With DFT (r2SCAN), we obtain for Ir5PdS8 (#216) a colour CIELAB (L*) of 68, a colour CIELAB (a*) of -2, a colour CIELAB (b*) of -4 and a colour CIELAB (C*) of 4. With DFT (r2SCAN), we obtain for CaLa2Sn (P4/mmm) a colour CIELAB (L*) of 77, a colour CIELAB (a*) of 1, a colour CIELAB (b*) of 4 and a colour CIELAB (C*) of 4. With DFT (r2SCAN), we obtain for FeNbP (#62) a colour CIELAB (L*) of 80, a colour CIELAB (a*) of 0.00, a colour CIELAB (b*) of 4 and a colour CIELAB (C*) of 4. With DFT (r2SCAN), we obtain for CuGa5Mg (#123) a colour CIELAB (L*) of 91, a colour CIELAB (a*) of 1, a colour CIELAB (b*) of -4 and a colour CIELAB (C*) of 4. Calculations on Au3Sr2Zn5 (#72) with DFT (r2SCAN) yield a colour CIELAB (L*) of 88, a colour CIELAB (a*) of 1, a colour CIELAB (b*) of 0.00 and a colour CIELAB (C*) of 1. With DFT (r2SCAN), we obtain for W3Ru3Ir2 (Pmmm) a colour CIELAB (L*) of 84, a colour CIELAB (a*) of -1, a colour CIELAB (b*) of 0.00 and a colour CIELAB (C*) of 1. Calculations on BiSr (#123) with r2SCAN+rVV10 yield a colour CIELAB (L*) of 75, a colour CIELAB (a*) of -5, a colour CIELAB (b*) of 25 and a colour CIELAB (C*) of 26. With DFT (r2SCAN), we obtain for Cu2Ge4HfTa (#99) a colour CIELAB (L*) of 80, a colour CIELAB (a*) of 0.00, a colour CIELAB (b*) of 4 and a colour CIELAB (C*) of 4. With DFT (r2SCAN), we obtain for LaNi3Ga4 (P4/mmm) a colour CIELAB (L*) of 80, a colour CIELAB (a*) of 0.00, a colour CIELAB (b*) of 7 and a colour CIELAB (C*) of 7. With DFT (r2SCAN), we obtain for GeRh2Sb (#11) a colour CIELAB (L*) of 78, a colour CIELAB (a*) of -1, a colour CIELAB (b*) of 4 and a colour CIELAB (C*) of 4. Calculations on NiCuZn2 (P4/mmm) with DFT (r2SCAN) yield a colour CIELAB (L*) of 77, a colour CIELAB (a*) of -4, a colour CIELAB (b*) of 1 and a colour CIELAB (C*) of 4. Calculations on NbO4Ti (#65) with r2SCAN+U yield a colour CIELAB (L*) of 39, a colour CIELAB (a*) of 11, a colour CIELAB (b*) of -8 and a colour CIELAB (C*) of 14. Calculations on AlGa2Ni3 (#123) with DFT (r2SCAN) yield a colour CIELAB (L*) of 70, a colour CIELAB (a*) of -5, a colour CIELAB (b*) of -5 and a colour CIELAB (C*) of 7. Calculations on Ag2Br7Fr3 (#139) with r2SCAN+rVV10 yield a colour CIELAB (L*) of 27, a colour CIELAB (a*) of 32, a colour CIELAB (b*) of 13 and a colour CIELAB (C*) of 35. Calculations on MgVRhIr (P4mm) with DFT (r2SCAN) yield a colour CIELAB (L*) of 80, a colour CIELAB (a*) of -3, a colour CIELAB (b*) of 2 and a colour CIELAB (C*) of 4. With DFT (r2SCAN), we obtain for ordered Ba0.5Sr0.5NiAs2 (#38) a colour CIELAB (L*) of 72, a colour CIELAB (a*) of 2, a colour CIELAB (b*) of 7 and a colour CIELAB (C*) of 7. Calculations on Pd9PtIn2 (P4/mmm) with DFT (r2SCAN) yield a colour CIELAB (L*) of 83, a colour CIELAB (a*) of 1, a colour CIELAB (b*) of 3 and a colour CIELAB (C*) of 3. With DFT (r2SCAN), we obtain for Sc2Ni2In (P4/mbm) a colour CIELAB (L*) of 78, a colour CIELAB (a*) of 3, a colour CIELAB (b*) of 1 and a colour CIELAB (C*) of 3. With DFT (r2SCAN), we obtain for NbWZn4 (#216) a colour CIELAB (L*) of 77, a colour CIELAB (a*) of -1, a colour CIELAB (b*) of 0.00 and a colour CIELAB (C*) of 1. With DFT (r2SCAN), we obtain for Ba4PdCu3 (Pmm2) a colour CIELAB (L*) of 74, a colour CIELAB (a*) of 3, a colour CIELAB (b*) of 4 and a colour CIELAB (C*) of 5. Calculations on Ir2Sn3 (C2/c) with DFT (r2SCAN) yield a colour CIELAB (L*) of 74, a colour CIELAB (a*) of -2, a colour CIELAB (b*) of 2 and a colour CIELAB (C*) of 2. With DFT (r2SCAN), we obtain for SSc4Se2Si (#10) a colour CIELAB (L*) of 67, a colour CIELAB (a*) of -5, a colour CIELAB (b*) of 8 and a colour CIELAB (C*) of 10. Calculations on Nb4RhTa4 (#139) with DFT (r2SCAN) yield a colour CIELAB (L*) of 83, a colour CIELAB (a*) of 1, a colour CIELAB (b*) of 5 and a colour CIELAB (C*) of 5. Calculations on FePt2Be (P4/mmm) with DFT (r2SCAN) yield a colour CIELAB (L*) of 79, a colour CIELAB (a*) of 1, a colour CIELAB (b*) of 0.00 and a colour CIELAB (C*) of 1. With DFT (r2SCAN), we obtain for Ru3RhAl4 (I4/mmm) a colour CIELAB (L*) of 64, a colour CIELAB (a*) of 3, a colour CIELAB (b*) of -8 and a colour CIELAB (C*) of 8. With DFT (r2SCAN), we obtain for SrRhZn11 (C2/m) a colour CIELAB (L*) of 84, a colour CIELAB (a*) of 1, a colour CIELAB (b*) of 1 and a colour CIELAB (C*) of 2. Calculations on Bi7Zr10 (#162) with DFT (r2SCAN) yield a colour CIELAB (L*) of 75, a colour CIELAB (a*) of 2, a colour CIELAB (b*) of 4 and a colour CIELAB (C*) of 5. Calculations on InLi8O6 (#148) with DFT (r2SCAN) yield a colour CIELAB (L*) of 23, a colour CIELAB (a*) of -15, a colour CIELAB (b*) of -3 and a colour CIELAB (C*) of 15. With DFT (r2SCAN), we obtain for S2Se3Y6 (#12) a colour CIELAB (L*) of 79, a colour CIELAB (a*) of 2, a colour CIELAB (b*) of 19 and a colour CIELAB (C*) of 19. With DFT (r2SCAN), we obtain for Al2NiPt (#123) a colour CIELAB (L*) of 76, a colour CIELAB (a*) of -4, a colour CIELAB (b*) of 6 and a colour CIELAB (C*) of 7. Calculations on CGa2V6 (#139) with DFT (r2SCAN) yield a colour CIELAB (L*) of 77, a colour CIELAB (a*) of 2, a colour CIELAB (b*) of 1 and a colour CIELAB (C*) of 2. With DFT (r2SCAN), we obtain for Ga4Nb2Y (#139) a colour CIELAB (L*) of 74, a colour CIELAB (a*) of -1, a colour CIELAB (b*) of 0.00 and a colour CIELAB (C*) of 1.